DFT results

| crystal | symmetry | theory | in-plane electron effective mass m*ab [m0] | c-axis electron effective mass [m0] |
|---|---|---|---|---|
| Cs2AgAlCl6 | P-3m1 | r²SCAN+rVV10 | 0.44 | 0.42 |